{"formula": "B1 potassium hydride", "xc": "HSE06", "calculated band gap [eV]": 4.53}
{"formula": "Fe3VO6", "sg": "#12", "xc": "r²SCAN+U", "magnetisation [T]": 0.00, "lead of parallel spins over the best other order [meV per magnetic atom]": -206.6}